First-principles data

- B3 beryllium telluride: DFT (PBE) cell volume (8 atoms) 182.7 Å³
- MgTi4C3N2 (R-3m): r2SCAN meta-GGA volume of the unit cell (hexagonal axes, Z = 3) 300.0 Å³
- InSnTe (R-3m): r²SCAN+rVV10 unit-cell volume (hexagonal axes) 645.1 Å³, number of formula units Z 6, volume per atom 35.84 Å³
- full-Heusler ScPd2Sn: DFT-LDA unit cell volume (16 atoms) 265.7 Å³, volume per atom 16.61 Å³
- Ti7Rh6 (R-3m): r2SCAN meta-GGA volume of the unit cell (hexagonal axes) 600.3 Å³, number of formula units Z 3
- NaZnAs (P4/nmm): r²SCAN+rVV10 unit cell volume 119.2 Å³, number of formula units Z 2
- MnPd5 (P-62m): r2SCAN meta-GGA conventional cell volume 90.00 Å³, number of formula units Z 1
- In2S2Se (P-3m1): PBE+D3(BJ) conventional cell volume 135.3 Å³, number of atoms in the cell 5
- Fr2KH3 (Immm): r²SCAN+rVV10 unit cell volume (12 atoms) 351.1 Å³
- BiBr2Cl (Pnma): r²SCAN+rVV10 unit-cell volume (Z = 4) 474.9 Å³
- CuIn3S5 (C222): HSE06+D3 volume of the conventional unit cell (Z = 4) 845.3 Å³, volume per atom 23.48 Å³
- GeSi2 (I41/amd): PET-MAD-S 1.6 (machine-learned potential) unit cell volume 251.4 Å³, number of formula units Z 4